First-principles data

TaMn2C2 [R-3m]
functional: r2SCAN
computed band gap: 0.00 eV

Sc6Ag5Bi [Immm]
functional: r2SCAN
elastic stiffness C44: 39.1 GPa
elastic stiffness C55: 12.1 GPa
elastic stiffness C66: 47.0 GPa